Calculated properties

Task: estimate the DFT (PBEsol) result for fluorite-type platinum dialuminide (lattice fixed to that of PtGa2).
Answer: total EPC strength λ 0.407 and electronic mean free path ℓ at 300 K 13.28 nm

Task: estimate the DFT (PBEsol) result for 3C-silver.
Answer: total EPC strength λ 0.122 and electronic mean free path ℓ at 300 K 52.59 nm
In experiments on it, the electron–phonon coupling constant is 0.1 (empirical, from tunnelling, Tc and specific heat).

Task: estimate the r2SCAN meta-GGA result for rock-salt titanium carbide [Fm-3m].
Answer: total EPC strength λ 0.208 and electronic mean free path ℓ at 300 K 23.18 nm

Task: estimate the DFT (PBEsol) result for rock-salt hafnium nitride [Fm-3m] (under 20 GPa pressure) (remark: doubtful).
Answer: total EPC strength λ 0.636